Calculated properties

1. SrIn<sub>2</sub>Cl<sub>4</sub> in C2/m: r2SCAN+rVV10 calculated minimum direct band gap 3.00 eV
2. Zr<sub>4</sub>Co<sub>7</sub>Ge<sub>6</sub> in Im-3m: r²SCAN Zr-site V<sub>zz</sub> 13.6 ×10²¹ V/m², quadrupole asymmetry parameter for zirconium 0.01, abs(C<sub>Q</sub>) for Zr 58.0 MHz, maximum zirconium nuclear quadrupole resonance (NQR) frequency 17.4 MHz, Ge-site V<sub>zz</sub> 5.67 ×10²¹ V/m², quadrupole asymmetry parameter for germanium 0.00
3. TaFeRhPt in Pmmm: r²SCAN unscreened Drude plasma frequency ħω_p 4.19 eV, α<sub>s</sub> (opaque sample) 43 %, T<sub>vis</sub> of a 10 nm film 10 %, spectral width of the indefinite-permittivity range 0.00 eV, mean imaginary part of the interband dielectric function from 800 to 2500 nm 20
4. PtCu<sub>6</sub>Au in P4/mmm: r²SCAN unscreened Drude plasma frequency ħω_p 6.33 eV, lowest of the three principal unscreened plasma energies 6.27 eV, plasmonic figure of merit −ε′/ε″ at 633 nm 0.84, α<sub>s</sub> (opaque sample) 28 %, T<sub>vis</sub> of a 10 nm film 29 %, spectral width of the indefinite-permittivity range 0.00 eV
5. PbW<sub>2</sub>O<sub>8</sub> in P2/c, (111) slab: r²SCAN E<sub>surf</sub> 0.52 J m⁻²
6. La<sub>4</sub>NiGa<sub>12</sub> in Im-3m: r²SCAN CIELAB lightness L* 87, CIE a* -2, yellowness (b*) 1, chroma in the CIE L*a*b* colour space 2
7. Zn2Al3CrO8 in R-3m, ion: Cu, by: interstitial, directions: 1: a learned potential (on structures that it relaxed and DFT didn't) E<sub>m</sub> (Cu_i, lowest-barrier path, MLIP) 0.473 eV
8. Rh2VSn in I4/mmm: BLYP (remark: in its own antiferromagnetic order) net spin moment 0.00 Bohr magnetons per atom
9. Sr2AgF6 in Cmce, at 300 K: r²SCAN cubic anharmonic force as a percentage of the harmonic force at classical thermal displacements 22, percentage of the inverse lifetime of heat-carrying phonons due to four-phonon collisions 14, off-diagonal contribution to lattice thermal conductivity in percent 12
10. NH<sub>4</sub>At in P-43m, (110) slab, film 15.4 angstroms in thickness: r²SCAN surface IP 5.12 eV
11. CoNiAl<sub>2</sub> in P4/mmm: r²SCAN Co-3d N(E<sub>F</sub>) per eV per Co atom 0.31, Ni-3d N(E<sub>F</sub>) per eV per Ni atom 0.24, Al-3p N(E<sub>F</sub>) per eV per Al atom 0.16
12. Cu<sub>2</sub>Hg<sub>2</sub>Sc<sub>2</sub>TeS<sub>5</sub> in P1: r²SCAN (remark: without LO-TO splitting) highest phonon wavenumber at q = 0 (without LO–TO splitting) 355 cm-1
13. HfS<sub>2</sub>(0001) on CuSbS<sub>2</sub>(001): r2SCAN+rVV10 with HSE06 band edges valence band offset of HfS<sub>2</sub> with respect to CuSbS<sub>2</sub> -0.875 eV, conduction band offset of HfS<sub>2</sub> with respect to CuSbS<sub>2</sub> -0.669 eV
14. Mn<sub>2</sub>TaSe<sub>4</sub> in P-1: r²SCAN Fermi-level DOS including spin-orbit effects 0.06 per eV per atom
15. RhCu<sub>2</sub>In in P4/mmm, uniaxial strain ∥ [001]: +2.4%, transverse dimensions constant: GGA-PBEsol lowest optical phonon frequency at Γ (imaginary shown as negative) 115.7 cm-1
16. Ta<sub>2</sub>Ni<sub>3</sub>Ru<sub>3</sub> in Pmmm: r²SCAN theoretical density 13.13 g/cc, energy relative to competing phases 10 meV per atom, energy of cohesion 6.39 eV atom⁻¹, N(E<sub>F</sub>) 0.68 per eV per atom
17. CaLaFeTiO<sub>6</sub> in Pc: r2SCAN+U energy separation to the next valence band of the same spin 0.00 eV
18. rock-salt europium monoxide: r²SCAN ε<sub>2</sub> at 0.5 eV excluding the intraband (Drude) term 14, ε<sub>2</sub> at 0.75 eV excluding the intraband (Drude) term 8.6, ε<sub>2</sub> at 1 eV excluding the intraband (Drude) term 7.6, ε<sub>2</sub> at 1.25 eV excluding the intraband (Drude) term 16, ε<sub>2</sub> at 1.5 eV excluding the intraband (Drude) term 9.0, ε<sub>2</sub> at 2 eV excluding the intraband (Drude) term 5.2
19. Sn3TeSeS4, nanosheet: GGA-PBEsol (remark: doubtful) IP 6.00 eV
20. Mn<sub>2</sub>NiGa<sub>3</sub> in P4/mmm: WC density of states within about 0.2 eV of the Fermi energy 0.473 states/eV per atom, spin polarisation in the vicinity of the Fermi level -20.88 %, max. atomic spin moment m<sub>s</sub> 2.326 μ_B
21. NiCrTe2 in P21/c: r2SCAN+rVV10 average volume of nickel atoms by Bader partitioning 12.7 Å³, average volume of chromium atoms by Bader partitioning 11.8 Å³, average volume of tellurium atoms by Bader partitioning 32.1 Å³
22. K<sub>2</sub>AcSbTe<sub>4</sub> in P2/m: r2SCAN+rVV10 conduction-band effective mass along b 0.14 m₀, electron eff. mass (8° off the (100) normal) 0.46 m₀, electron mass 8° off the c-axis 0.59 m₀
23. Bi<sub>4</sub>Ta<sub>2</sub>O<sub>11</sub> in P-1, (010) slab, BiO-terminated, with O beneath, from the bulk band edges: HSE06 surface EA 2.14 eV
24. CsNaMoCl<sub>6</sub> in P312: HSE06 volume 34.9 Å³/atom